{"compound": "TiWCo6", "space_group": "P4/mmm", "method": "DFT-r2SCAN", "magnetic moment per atom [μB/atom]": 0.46}
{"compound": "La3NiGa", "space_group": "Pmc2_1", "method": "DFT-r2SCAN", "shear modulus G [GPa]": 16, "E [GPa]": 44}
{"compound": "MgZrCoPt", "space_group": "F-43m", "method": "DFT-r2SCAN", "ε2 at 0.5 eV excluding the intraband (Drude) term": 62, "ε2 at 0.75 eV excluding the intraband (Drude) term": 20, "ε2 at 1 eV excluding the intraband (Drude) term": 13, "ε2 at 1.25 eV excluding the intraband (Drude) term": 13, "ε2 at 1.5 eV excluding the intraband (Drude) term": 18, "ε2 at 2 eV excluding the intraband (Drude) term": 20}
{"compound": "Y3Sc4Ir4", "space_group": "Immm", "method": "DFT-r2SCAN", "ε2 at 0.5 eV excluding the intraband (Drude) term": 58, "ε2 at 0.75 eV excluding the intraband (Drude) term": 41, "ε2 at 1 eV excluding the intraband (Drude) term": 31, "ε2 at 1.25 eV excluding the intraband (Drude) term": 28, "ε2 at 1.5 eV excluding the intraband (Drude) term": 25, "ε2 at 2 eV excluding the intraband (Drude) term": 15}
{"compound": "FeCoIr2", "space_group": "P4/mmm", "method": "DFT-r2SCAN", "optical reflectivity R at 450 nm [%]": 71, "optical reflectivity R at 550 nm [%]": 74, "optical reflectivity R at 633 nm [%]": 72, "optical reflectivity R at 650 nm [%]": 72}
{"compound": "Pb4Sb2O", "space_group": "I4/mmm", "method": "MACE-MPA-0 (machine-learned potential)", "formation energy per atom [eV/atom]": -0.27}
{"compound": "Nb3Mo2Al", "space_group": "P4/mmm", "method": "DFT-PBEsol", "theoretical bandgap [eV]": 0.00}
{"compound": "BaAu2GaAl", "space_group": "I-4m2", "method": "DFT-r2SCAN", "L* value": 85, "redness (a*)": -2, "CIELAB b*": 6, "C*": 6}
{"compound": "BaSrNi2O6", "space_group": "P-6m2", "method": "DFT-HSE06", "ion-clamped dielectric constant": 5.27, "index of refraction (n)": 2.30, "birefringence δ": 0.748, "sub-gap reflectivity R": 0.155, "αel [Å³ per formula unit]": 17.7}
{"compound": "C4H6O6Zn", "space_group": "P2_1/c", "method": "r2SCAN+rVV10", "root-mean-square displacement of zinc atoms along a at 298 K [Å]": 0.116, "b-axis RMS displacement of Zn at 298 K [Å]": 0.126, "rms vibrational amplitude of zinc in the c direction at 298 K [Å]": 0.083, "root-mean-square displacement of hydrogen atoms along a at 298 K [Å]": 0.204, "b-axis RMS displacement of H at 298 K [Å]": 0.161, "rms vibrational amplitude of hydrogen in the c direction at 298 K [Å]": 0.137}
{"compound": "Si3Ge4", "space_group": "C2/m", "system": "at 2 GPa", "method": "DFT-HSE06", "theoretical lowest direct bandgap [eV]": 1.550}
{"compound": "LaRuIn", "space_group": "C2/m", "method": "DFT-r2SCAN", "worst-axis ρ0λ [×10⁻¹⁶ Ω m²]": 51.8}